We ran PET-OMAD-S+D3(BJ) (machine-learned potential) on MgCu2In2S5 (magnesium copper indium sulfide) [Cm, #8] and found that its lowest optical phonon at the zone centre (negative if imaginary) is 40.92 cm⁻¹.
When K2Ca2NpO6 (potassium calcium neptunium oxide) [C2/m, #12] is calculated with r2SCAN, the electron effective mass is 24.00 electron masses.
We ran r2SCAN on Pd3CuGe2 (palladium copper germanide) [Ibam, #72] and found that its absorption of a small sphere in water (400 to 700 nm) is 19 μm²/μm³ and its absorption of a small sphere in water (700 to 1350 nm) is 5.5 μm²/μm³.
We ran r²SCAN+rVV10 on a bilayer with MgBr2 on top of GaSe and found that its binding energy is 10.2 meV/Å², its spacing is 3.60 Å and its interface dipole is -0.0638 eV.
We ran PBEsol on intermetallic YZrPd2 [Amm2, #38] and found that its Poisson's ratio (Hill average) is 0.380, its longitudinal speed of sound in a polycrystal is 4.373 km/s, its transverse speed of sound in a polycrystal is 1.923 km/s and its elastic Debye temperature is 238.5 K.
When Sr3Mg2Ga9 [Immm] is calculated with r2SCAN, the interband ε2 (3 eV) is 18 and the interband ε2 (5 eV) is 4.3.
When Zr3Ir2PdZn3 [P-62m] is calculated with r2SCAN, the formation energy is -0.73 eV per atom.
We ran r2SCAN on intermetallic YPt2Sn2 [P4/nmm, #129] and found that its interband ε2 (0.5 eV) is 36, its interband ε2 (0.75 eV) is 24, its interband ε2 (1 eV) is 22, its interband ε2 (1.25 eV) is 18, its interband ε2 (1.5 eV) is 15 and its interband ε2 (2 eV) is 14.
We ran r2SCAN on intermetallic CaHf2Pd9 [P4/mmm, #123] and found that its volume is 16.2 Å³ per atom.
We ran HSE06 on In7AlP8 (indium aluminum phosphide) [F-43m, #216] and found that its calculated band gap is 1.70 eV.
When P63/mmc TiSe(10-10) on Fd-3m MgCu2(100) is calculated with r²SCAN+rVV10, the work of separation is 1.55 J/m², the shortest distance across is 2.41 Å and the contact potential is -0.322 eV.
We ran HSEsol on BaCaH4 (barium calcium hydride) [P4/nmm, #129] and found that its calculated least direct gap is 2.76 eV, its density is 3.28 g/cm³ and its energy above competing phases is 28 meV/atom.
We ran PBEsol on CuGa4MnSe8 (copper gallium manganese selenide) [R3m, #160] ((0001) plane strained biaxially by +4.5%) and found that its volume is 22.2 Å³ per atom.
When intermetallic PdAu2Sn2 [C2/c, #15] is calculated with r2SCAN, the electrons per atom (filled shells, Sn 5p) is 2.5 and the band centre from the Fermi level (filled shells, Sn 5p) is -3.71 eV.
We ran r2SCAN on Bi5Nb2O12 (bismuth niobium oxide) [C2/m, #12] and found that its energy above hull is 111 meV/atom, its cohesive energy is 4.87 eV/atom, its density is 8.32 g/cm³ and its formation energy with spin-orbit coupling is -1.668 eV/atom.
When a cubic Mo(100)/hexagonal TaB2(10-12) stack, coincidence cell 2 is calculated with r²SCAN+rVV10, the work of separation is 5.77 J/m², the shortest distance across is 2.34 Å and the contact potential is -0.242 eV.
We ran r2SCAN on TaNb5C6 (tantalum niobium carbide) [R32, #155] ((0001) plane strained biaxially by -0.5%) and found that its lattice constant a is 6.375 Å, its lattice constant c is 13.34 Å, its density is 7.613 g/cm³, its mean distance to the nearest neighbour is 2.122 Å, its shortest distance from C to its first shell of neighbours is 2.116 Å and its longest distance from C to its first shell of neighbours is 2.231 Å.
When the (023) surface plane of AgTe5 (silver telluride) [Cmcm, #63] is calculated with r²SCAN+rVV10, the surface energy is 0.36 J/m².
We ran r2SCAN on Ti6PtSb2 [P-62m] and found that its unscreened plasma energy of free electrons is 2.97 eV, its least unscreened plasma energy over polarisations is 1.59 eV, its lowest plasmon is 16.90 eV, its plasmonic quality −ε1/ε2 at 633 nm is 0.09, its sunlight absorbed by an opaque piece is 43 % and its daylight through a 10 nm film is 25 %.
We ran HSE06 on Na4LiPa3Se8 [R-3m] and found that its calculated gap of one spin is 2.86 eV.
When triclinic perovskite BiNiO3 (at 300 kelvin) is calculated with r²SCAN+U, the cubic forces at classical thermal displacements percent of harmonic is 15, the four phonon percent of heat carrying phonons scattering is 6 and the tunnelling percent of conductivity is 12.
We ran r²SCAN with spin–orbit coupling on intermetallic CrFe2Pt [P4/mmm, #123] and found that its orbital moments (spins along c, Cr) is 0.027 μB, its orbital moments (spins along c, Pt) is 0.048 μB, its orbital moments (spins along a, Cr) is 0.005 μB and its orbital moments (spins along a, Pt) is 0.036 μB.
We ran HSE06 on Ce2Fe6Be11 [R-3m] and found that its calculated band gap is 0.00 eV.
When β-SiB3 is calculated with r2SCAN, the mean static permittivity is 11.9, the mean polar phonon is 43 meV and the mean phonon is 76 meV.
When Ti3IrCo2 [P4/mmm] is calculated with HSE06, the density of states within about 0.2 eV of the Fermi level is 0.399 states/eV per atom, the spin polarisation near the Fermi level is 56.90 % and the largest spin moment on one atom is 1.822 μB.
When Nb4CuC2S [P-6m2, #187] is calculated with r2SCAN, the electrons per atom (filled shells, Nb 4d) is 4.1, the band centre from the Fermi level (filled shells, Nb 4d) is -3.52 eV, the electrons per atom (filled shells, Cu 3d) is 9.6, the band centre from the Fermi level (filled shells, Cu 3d) is -2.97 eV, the electrons per atom (filled shells, C 2p) is 3.2 and the band centre from the Fermi level (filled shells, C 2p) is -4.78 eV.
When CaMg2P2 [P-3m1] is calculated with r2SCAN, the energy above hull is 0.0 meV/atom, the cohesive energy is 3.60 eV/atom and the density is 2.32 g/cm³.
We ran r²SCAN+rVV10 on Te3Se [Im-3m, #229] and found that its states at the Fermi level is 0.53 per eV per atom.
When intermetallic Cu2InSn2 [C2/c, #15] is calculated with r2SCAN, the resistivity times mean free path along worst axis is 17.3 ×10⁻¹⁶ Ω m².
When CoPaTe2 [R3m] is calculated with r²SCAN+rVV10 shifted to the HSE06 gap, the refractive index at long wavelengths is 3.65, the electronic permittivity is 13.4, the refractive index at 589 nm is 3.85, the birefringence at long wavelengths is 0.679, the birefringence at 589 nm is 0.871 and the onset of direct absorption at 1 per μm is 1.18 eV.
When Pd3Pb2As (palladium lead arsenide) [Cmc21, #36] is calculated with r2SCAN, the reflectance (450 nm) is 55 %, the reflectance (550 nm) is 58 %, the reflectance (633 nm) is 61 % and the reflectance (650 nm) is 62 %.
We ran r²SCAN+rVV10 on KPbYBr6 (potassium lead yttrium bromide) [P-31c, #163] and found that its volume is 36.6 Å³ per atom.